Calculations on the triclinic HfZrO₄(001) [baddeleyite (001)]/tetragonal Ba₄Sb₂O(001) interface with r2SCAN+rVV10 yield a work of separation W_sep of 1.03 J/m^2, a minimum distance across the interface d_min of 2.62 Å and an interface dipole potential of 1.20 eV. Calculations on N vacancy in MgGeN2 (I-42d) with r2SCAN with HSE06 band edges yield a (2+/3+) CTL above the VBM of 0.28 eV, a (2+/3+) CTL below the CBM of 3.68 eV, a (+/2+) CTL above the VBM of 0.43 eV, a (+/2+) CTL below the CBM of 3.53 eV, a (0/+) CTL above the VBM of 2.71 eV and a (0/+) CTL below the CBM of 1.25 eV. With HSE, we obtain for Sn on Bi's site in BiInO3 (Pna21) a (-/+) CTL above the VBM of 2.29 eV and a (-/+) CTL below the CBM of 1.88 eV. With r²SCAN, we obtain for Ba₃Pt₇B₂ (R-3m, no. 166) a computed E_g of 0.00 eV. Calculations on Tl(0001) on Ni2Si(100) (Co2Si structure) with r2SCAN+rVV10 yield a work of separation W_sep of 1.76 J/m^2, a work of adhesion (capped at twice the metal surface energy) of 0.94 J/m^2, a contact angle θ of 0 deg and a metal–substrate distance of 1.93 Å. Calculations on Nb14MoRu (Cmmm) with r²SCAN yield an absolute value of the nuclear quadrupole coupling constant of ruthenium of 17.0 MHz and a highest Ru NQR frequency of 5.04 MHz. With r²SCAN, we obtain for CaLaCuZn (F-43m, no. 216) an unscreened plasma energy of the conduction electrons of 3.96 eV, a lowest plasmon energy ħω_pl of 11.41 eV, a −Re(ε)/Im(ε) at a wavelength of 633 nm of 0.21, a total solar absorptance of an opaque surface of 41 %, a T_lum (film thickness 10 nm) of 33 % and a mean ε2 over 800–2500 nm (interband only, no Drude term) of 26. Calculations on La₄Pd₇Au (P-1, no. 2) with r²SCAN yield a closest Pd–Pd contact distance of 2.76 Å, a Pd–Au nearest-neighbor distance of 2.77 Å and a La–Pd nearest-neighbor distance of 2.81 Å. Calculations on SrAg₂Ga₃ (Cmcm, no. 63) with r²SCAN yield a zz component of the Sr electric-field-gradient tensor in its principal axis system of 2.61 ×10²¹ V/m², an electric field gradient asymmetry η at the strontium nucleus of 0.91, an absolute value of the nuclear quadrupole coupling constant of strontium of 19.2 MHz, a highest Sr NQR frequency of 2.98 MHz, a zz component of the Ag electric-field-gradient tensor in its principal axis system of 3.41 ×10²¹ V/m² and an electric field gradient asymmetry η at the silver nucleus of 0.73. Calculations on TaNbMoSi₆ (P2, no. 3) with r²SCAN yield a formation energy from the elements of -0.46 eV atom⁻¹. With r2SCAN+rVV10 with HSE06 band edges, we obtain for Te on I's site in Na2PbI4 (Cmmm) (site 4g at 0.24 0 0) a zero-phonon energy for electron capture at a centre of charge 0 of 2.61 eV, an E_rel (e⁻ capture at q = 0) of 0.44 eV, a mean phonon energy of the q → q − 1 electron-capture transition with q = 0 of 13 meV, a lower bound to the Huang-Rhys S factor for electron capture at a centre in charge state 0 of 33.2, a classical ΔE_b for nonradiative electron capture at charge 0 of 2.72 eV and a free-to-bound emission peak (radiative electron capture, initial q = 0) of 2.18 eV. Calculations on CrFe₅Al₆ (Cmmm, no. 65) with r²SCAN yield an elastic stiffness constant C11 of 176 GPa, an elastic stiffness constant C12 of 121 GPa, an elastic stiffness constant C13 of 109 GPa, an elastic stiffness constant C22 of 179 GPa, an elastic stiffness constant C23 of 95.4 GPa and an elastic stiffness constant C33 of 120 GPa.